{"compound": "Cu2Sr4O7", "space_group": "P21/c", "system": "C-on-O substitution, 4e (0.0, 0.51, 0.77), μi from equilibrium with the host's decomposition phases", "method": "r2SCAN with HSE06 band edges", "remark": "further charges may be stable", "defect formation energy ΔHD,q (q = +2, EF = EV) [eV]": 4.79}
{"compound": "SnMgAg2S4", "space_group": "I-4", "system": "antisite Mg on the Ag sublattice, 2a site (0, 0, 0), most favorable growth conditions for the defect", "method": "r2SCAN with HSE06 band edges", "remark": "further charges may be stable", "defect formation energy ΔHD,q (q = +1, EF = EV) [eV]": -0.67, "defect formation energy ΔHD,q (q = -1, EF = EV) [eV]": 3.51}
{"compound": "SrZrF6", "space_group": "Cmme", "system": "interstitial Sr, in the growth that favours it most", "method": "r2SCAN with HSE06 band edges", "remark": "further charges may be stable", "defect formation energy ΔHD,q (q = +2, EF = EV) [eV]": -9.09, "defect formation energy ΔHD,q (q = +1, EF = EV) [eV]": -2.19, "defect formation energy ΔHD,q (q = 0, EF = EV) [eV]": 5.62}
{"compound": "AlIn2Sb3", "space_group": "I-4m2", "system": "Mg-on-In substitution, in the growth limit that most favours this defect", "method": "r2SCAN+rVV10 with HSE06 band edges", "defect formation energy ΔHD,q (q = 0, EF = EV) [eV]": 0.68, "defect formation energy ΔHD,q (q = -1, EF = EV) [eV]": 0.70}
{"compound": "CaS2C2N2", "space_group": "C2/c", "system": "O-on-N substitution, in equilibrium with the host's decomposition products", "method": "r2SCAN with HSE06 band edges", "defect formation energy ΔHD,q (q = +1, EF = EV) [eV]": -0.61, "defect formation energy ΔHD,q (q = 0, EF = EV) [eV]": 1.79, "defect formation energy ΔHD,q (q = -1, EF = EV) [eV]": 3.82, "defect formation energy ΔHD,q (q = -2, EF = EV) [eV]": 7.74, "defect formation energy ΔHD,q (q = -3, EF = EV) [eV]": 12.48}
{"compound": "LiZn(CO3)(OH)", "space_group": "Pmn21", "system": "N-on-O substitution, 2a site (0, 0.15, 0.2), most favorable growth conditions for the defect", "method": "r2SCAN with HSE06 band edges", "remark": "further charges may be stable", "defect formation energy ΔHD,q (q = 0, EF = EV) [eV]": 3.66, "defect formation energy ΔHD,q (q = -1, EF = EV) [eV]": 6.57}
{"compound": "Ag5YSr2S6", "space_group": "C2/m", "system": "Sr vacancy, in the growth limit that most favours this defect", "method": "r2SCAN with HSE06 band edges", "remark": "further charges may be stable", "defect formation energy ΔHD,q (q = +2, EF = EV) [eV]": 2.24, "defect formation energy ΔHD,q (q = +1, EF = EV) [eV]": 1.98, "defect formation energy ΔHD,q (q = 0, EF = EV) [eV]": 1.96, "defect formation energy ΔHD,q (q = -2, EF = EV) [eV]": 2.59}
{"compound": "δ-GaSe", "space_group": "P63mc", "system": "Se vacancy, site 2b at 1/3 2/3 0.61, in the growth that favours it most", "method": "r2SCAN+rVV10 with HSE06 band edges", "defect formation energy ΔHD,q (q = 0, EF = EV) [eV]": 1.69, "defect formation energy ΔHD,q (q = -1, EF = EV) [eV]": 2.73, "defect formation energy ΔHD,q (q = -2, EF = EV) [eV]": 3.99}
{"compound": "α-NdB3O6", "system": "Ge-on-B substitution, at (0.23, 0.43, 0.08), Wyckoff 8f, defect E_form minimized over allowed chemical potentials", "method": "r2SCAN with HSE06 band edges", "remark": "further charges may be stable", "defect formation energy ΔHD,q (q = 0, EF = EV) [eV]": 2.48, "defect formation energy ΔHD,q (q = -1, EF = EV) [eV]": 5.36}
{"compound": "AgNO3", "space_group": "R3c", "system": "O vacancy, in equilibrium with the host's decomposition products", "method": "r2SCAN with HSE06 band edges", "remark": "further charges may be stable", "defect formation energy ΔHD,q (q = 0, EF = EV) [eV]": 1.18}
{"compound": "GeNb2O6", "space_group": "Cc", "system": "As-on-Ge substitution, in the growth limit that most favours this defect", "method": "r2SCAN with HSE06 band edges", "remark": "further charges may be stable", "defect formation energy ΔHD,q (q = +1, EF = EV) [eV]": -0.88, "defect formation energy ΔHD,q (q = 0, EF = EV) [eV]": 1.46}
{"compound": "ordered Mg0.25Hg0.25Zn0.5S", "space_group": "I-42m", "system": "S vacancy, in the growth limit that most favours this defect", "method": "r2SCAN with HSE06 band edges", "defect formation energy ΔHD,q (q = +2, EF = EV) [eV]": -0.23, "defect formation energy ΔHD,q (q = +1, EF = EV) [eV]": 1.30, "defect formation energy ΔHD,q (q = 0, EF = EV) [eV]": 1.92, "defect formation energy ΔHD,q (q = -1, EF = EV) [eV]": 5.26, "defect formation energy ΔHD,q (q = -2, EF = EV) [eV]": 7.83}
{"compound": "CuLaTeS", "space_group": "P21/c", "system": "antisite Te on the S sublattice, in the growth limit that most favours this defect", "method": "r2SCAN with HSE06 band edges", "defect formation energy ΔHD,q (q = 0, EF = EV) [eV]": 0.61}
{"compound": "ZnAlON", "space_group": "Pmc21", "system": "F on O's site, in equilibrium with the phases into which the crystal would decompose", "method": "r2SCAN with HSE06 band edges", "defect formation energy ΔHD,q (q = 0, EF = EV) [eV]": 2.16, "defect formation energy ΔHD,q (q = -1, EF = EV) [eV]": 6.29}
{"compound": "scheelite-type LuVO4", "space_group": "I41/a", "system": "N on O's site, in the growth that favours it most", "method": "r2SCAN with HSE06 band edges", "remark": "further charges may be stable", "defect formation energy ΔHD,q (q = +3, EF = EV) [eV]": -2.02, "defect formation energy ΔHD,q (q = +1, EF = EV) [eV]": 1.29, "defect formation energy ΔHD,q (q = 0, EF = EV) [eV]": 2.99, "defect formation energy ΔHD,q (q = -1, EF = EV) [eV]": 5.07}
{"compound": "PbB4O7", "space_group": "Pmn21", "system": "Si-on-B substitution, 4b (0.12 0.67 0.49), allowed μi giving the lowest defect E_form", "method": "r2SCAN with HSE06 band edges", "remark": "further charges may be stable", "defect formation energy ΔHD,q (q = +1, EF = EV) [eV]": -1.81}
{"compound": "PaRbS3", "space_group": "Pm-3m", "system": "Ni-on-Pa substitution, in the growth limit that most favours this defect", "method": "r2SCAN+rVV10 with HSE06 band edges", "defect formation energy ΔHD,q (q = +1, EF = EV) [eV]": 3.18, "defect formation energy ΔHD,q (q = 0, EF = EV) [eV]": 3.14, "defect formation energy ΔHD,q (q = -2, EF = EV) [eV]": 4.50, "defect formation energy ΔHD,q (q = -3, EF = EV) [eV]": 4.67}
{"compound": "BiAc2Rb3S6", "space_group": "C2/m", "system": "F-on-S substitution, Wyckoff position 8j (0.23, 0.34, 0.71), chemical potential limit giving the lowest defect formation energy", "method": "r2SCAN+rVV10 with HSE06 band edges", "defect formation energy ΔHD,q (q = +1, EF = EV) [eV]": -0.78, "defect formation energy ΔHD,q (q = 0, EF = EV) [eV]": 1.68, "defect formation energy ΔHD,q (q = -1, EF = EV) [eV]": 4.18}
{"compound": "L-SbOF", "space_group": "Pnma", "system": "Cl on O's site, in the growth that favours it most", "method": "r2SCAN+rVV10 with HSE06 band edges", "remark": "further charges may be stable", "defect formation energy ΔHD,q (q = 0, EF = EV) [eV]": 2.59, "defect formation energy ΔHD,q (q = -1, EF = EV) [eV]": 5.53}
{"compound": "MgCa2Li4Si2N6", "space_group": "C2/m", "system": "Si vacancy, in the growth limit that most favours this defect", "method": "r2SCAN with HSE06 band edges", "defect formation energy ΔHD,q (q = +4, EF = EV) [eV]": 1.81, "defect formation energy ΔHD,q (q = +2, EF = EV) [eV]": 1.17, "defect formation energy ΔHD,q (q = +1, EF = EV) [eV]": 2.98, "defect formation energy ΔHD,q (q = -1, EF = EV) [eV]": 7.31, "defect formation energy ΔHD,q (q = -2, EF = EV) [eV]": 8.74, "defect formation energy ΔHD,q (q = -3, EF = EV) [eV]": 10.65}
{"compound": "MgSrGe", "space_group": "Pnma", "system": "B-on-Ge substitution, in the growth limit that most favours this defect", "method": "r2SCAN with HSE06 band edges", "defect formation energy ΔHD,q (q = 0, EF = EV) [eV]": 2.22, "defect formation energy ΔHD,q (q = -1, EF = EV) [eV]": 2.23}
{"compound": "ZnCaSrP2", "space_group": "Cmc21", "system": "Ca vacancy, in the growth limit that most favours this defect", "method": "r2SCAN with HSE06 band edges", "defect formation energy ΔHD,q (q = +2, EF = EV) [eV]": 2.83, "defect formation energy ΔHD,q (q = 0, EF = EV) [eV]": 2.81, "defect formation energy ΔHD,q (q = -1, EF = EV) [eV]": 2.83, "defect formation energy ΔHD,q (q = -2, EF = EV) [eV]": 2.91}
{"compound": "In4HgP4S", "space_group": "R3m", "system": "P vacancy, 3a site (0, 0, 0.05), most favorable growth conditions for the defect", "method": "r2SCAN+rVV10 with HSE06 band edges", "defect formation energy ΔHD,q (q = +3, EF = EV) [eV]": 1.16}
{"compound": "ZrNBr", "space_group": "R-3m", "system": "C on N's site, in the growth that favours it most", "method": "r2SCAN+rVV10 with HSE06 band edges", "remark": "further charges may be stable", "defect formation energy ΔHD,q (q = +3, EF = EV) [eV]": -0.09, "defect formation energy ΔHD,q (q = +2, EF = EV) [eV]": 0.16, "defect formation energy ΔHD,q (q = +1, EF = EV) [eV]": 1.08, "defect formation energy ΔHD,q (q = 0, EF = EV) [eV]": 1.94, "defect formation energy ΔHD,q (q = -1, EF = EV) [eV]": 2.84}
{"compound": "shcherbinaite (V2O5)", "system": "vanadium self-interstitial, in the growth limit that most favours this defect", "method": "r2SCAN+rVV10 with HSE06 band edges", "remark": "further charges may be stable", "defect formation energy ΔHD,q (q = +5, EF = EV) [eV]": -7.52, "defect formation energy ΔHD,q (q = +4, EF = EV) [eV]": -6.65, "defect formation energy ΔHD,q (q = +3, EF = EV) [eV]": -5.29}
{"compound": "InAlP2", "space_group": "P-4m2", "system": "Mg on Al's site, in the growth that favours it most", "method": "r2SCAN with HSE06 band edges", "defect formation energy ΔHD,q (q = 0, EF = EV) [eV]": 1.30, "defect formation energy ΔHD,q (q = -1, EF = EV) [eV]": 1.37}
{"compound": "MgZn3S4", "space_group": "P-43m", "system": "N on S's site, in the growth that favours it most", "method": "r2SCAN with HSE06 band edges", "defect formation energy ΔHD,q (q = +2, EF = EV) [eV]": 2.51, "defect formation energy ΔHD,q (q = 0, EF = EV) [eV]": 2.64, "defect formation energy ΔHD,q (q = -1, EF = EV) [eV]": 3.42}
{"compound": "Sc3YO6", "space_group": "P21/m", "system": "antisite Y on the Sc sublattice, Wyckoff site 2e at 0.68, 0.25, 0.01, growth conditions giving the lowest defect formation energy", "method": "r2SCAN with HSE06 band edges", "defect formation energy ΔHD,q (q = 0, EF = EV) [eV]": 0.15}
{"compound": "Al2InSb3", "space_group": "Cc", "system": "interstitial H, in the growth limit that most favours this defect", "method": "r2SCAN+rVV10 with HSE06 band edges", "defect formation energy ΔHD,q (q = +1, EF = EV) [eV]": 1.39, "defect formation energy ΔHD,q (q = -1, EF = EV) [eV]": 2.46}
{"compound": "Mo3InLiO8", "space_group": "P3m1", "system": "antisite Mo on the In sublattice, in the growth limit that most favours this defect", "method": "r2SCAN with HSE06 band edges", "remark": "further charges may be stable", "defect formation energy ΔHD,q (q = +2, EF = EV) [eV]": -1.82, "defect formation energy ΔHD,q (q = +1, EF = EV) [eV]": -1.15, "defect formation energy ΔHD,q (q = 0, EF = EV) [eV]": -0.04}
{"compound": "Hf2ON2", "space_group": "P1", "system": "O self-interstitial, in the growth limit that most favours this defect", "method": "r2SCAN with HSE06 band edges", "defect formation energy ΔHD,q (q = -2, EF = EV) [eV]": 5.21}
{"compound": "ordered CaGe0.5Si0.5N2", "space_group": "I-4", "system": "interstitial H, in the growth limit that most favours this defect", "method": "r2SCAN with HSE06 band edges", "defect formation energy ΔHD,q (q = +1, EF = EV) [eV]": -0.79, "defect formation energy ΔHD,q (q = -1, EF = EV) [eV]": 5.25}